Simulation summary

Na2CoCO7S (No. 4) by r²SCAN+U -> average partial charge on sodium by Bader partitioning 0.90 e, average partial charge on cobalt by Bader partitioning 1.45 e, average partial charge on carbon by Bader partitioning 2.37 e, average partial charge on sulfur by Bader partitioning 4.08 e, average partial charge on oxygen by Bader partitioning -1.39 e